Computed values

CaY4PtAu9 (I4mm, No. 107) by r2SCAN → ρ × λ 18.2 10⁻¹⁶ Ω m², best-axis resistivity scaling figure of merit ρ_0 × λ 16.7 10⁻¹⁶ Ω m², ρλ along the worst axis 22.2 10⁻¹⁶ Ω m², transport spin polarisation P_t (negative for minority spin) 0.00 %
Y2Ga9Sn (P4/mmm, No. 123) by r2SCAN → electric field gradient V_zz at Sn 7.73 ×10²¹ V/m², asymmetry parameter of the electric field gradient at Sn 0.00
Ca5Al2Bi6 (Pbam) by r²SCAN+rVV10 → density of states at the Fermi level 0.18 per eV per atom
BaRhAl11 (C2/m) by r2SCAN → density of states at the Fermi level 0.35 per eV per atom
BaEuCu2S2F2 (P4mm, No. 99) by r2SCAN → E_hull 47 meV per atom, cohesive energy per atom 4.72 eV per atom, density 6.10 g/cc
RbPSe6 (Pca21, No. 29) by rVV10 → ΔH_f -0.32 eV per atom
AuScS2 (R-3m, No. 166) by G0W0 with spin-orbit coupling → calculated energy gap 2.43 eV
TaNi2P (Pnma) by r2SCAN → free-carrier plasma energy without interband screening 1.65 eV, minimum principal-axis bare plasma energy ħω_p,min 1.56 eV, position of the lowest plasmon resonance 21.82 eV, solar absorptance α_s (opaque) 44 %, luminous transmittance of a 10 nm thick film 19 %, spectral width of the indefinite-permittivity range 0.00 eV
SrLaAsTe (R3m, No. 160), 600 K by r²SCAN+rVV10 → a-axis κ_ph within one 100 nm crystallite 2.6 W/(m K), grain-interior phonon thermal conductivity parallel to b at 100 nm grain size 2.6 W/(m K), c-axis κ_ph within one 100 nm crystallite 2.2 W/(m K)
Co4RhS8 (C2/m, No. 12) by r2SCAN → CIELAB lightness L* 73, CIELAB a* (+ red, − green) 1, CIELAB b* (+ yellow, − blue) 2, C* (CIELAB color) 2
Sn2B2O5 (P1, No. 1) by r2SCAN → clamped-ion dielectric permittivity ε(∞) 4.29, phonon contribution to the static permittivity 9.05, RI 2.07, linear birefringence 0.053, reflectivity below the band gap 0.122, electronic polarizability α_e 14.6 Å³ per formula unit
CsTlZn2Sb2 (P-3m1, No. 164) by HSE06 → calculated energy gap 0.53 eV
α-BaZr(PO4)2 (C2/m, No. 12) by r2SCAN → electron occupation of the 5p subshell per barium atom 6.0, mean energy of the filled barium 5p states measured from the valence band edge -10.17 eV, electron occupation of the 4d subshell per zirconium atom 1.7, mean energy of the filled zirconium 4d states measured from the valence band edge -3.93 eV, electron occupation of the 3p subshell per phosphorus atom 1.0, mean energy of the filled phosphorus 3p states measured from the valence band edge -4.73 eV
Sr4ZnAl (P4/mmm, No. 123) by PBEsol (remark: doubtful) → density of states N(E) averaged over approximately E_F ± 0.2 eV 0.718 states/eV per atom
P-3m1 CaZn2As2(0001) on R-3m CdCN2(01-12) by r²SCAN+rVV10 → ideal work of separation 0.79 J m⁻², closest atomic contact across the interface 2.10 Å, interface dipole 0.83 eV
non-crystalline LaO1.23N0.18 by r²SCAN+rVV10 (remark: a learned potential made the glass) → harmonic lattice specific heat C_V at 500 K 0.354 kJ/(kg K), harmonic lattice specific heat C_V at 600 K 0.359 kJ/(kg K)